DFT results

C4Te6 (space group P21/c) by SCAN+rVV10 → volume of the unit cell (20 atoms) 537.1 Å³, volume per atom 26.85 Å³
monoclinic tin zinc sulfide SnZn₃S₄ (space group Pm, no. 6) by rev-vdW-DF2 → volume of the unit cell 192.9 Å³, number of formula units Z 1
monoclinic Ni₃Sn₂Bi₂ intermetallic (space group C2/m, no. 12) by PET-OMat-S (machine-learned potential) → volume of the unit cell (14 atoms) 276.8 Å³, volume per atom 19.77 Å³
BiScO3 (space group R3m) by MACE-MPA-0 (machine-learned potential) → volume of the unit cell (hexagonal axes, Z = 3) 228.9 Å³
monoclinic In₂Sb₂SeTe₅ (space group Cm, no. 8) by PBE+D3(BJ) → volume of the unit cell 597.8 Å³, number of formula units Z 2
monoclinic sodium yttrium bismuth telluride Na₂YBiTe₄ (space group P2/m, no. 10) by r2SCAN → volume of the unit cell 259.4 Å³, number of formula units Z 1, volume per atom 32.43 Å³
tetragonal K₂Ba₃Nb₂Re₂O₁₃ (space group I4/mmm, no. 139) by r2SCAN → volume of the unit cell (Z = 2) 604.1 Å³
tetragonal lanthanum scandium aluminum nitride LaScAlN₃ (space group I4mm, no. 107) by PBE → volume of the unit cell (Z = 2) 161.6 Å³, volume per atom 13.47 Å³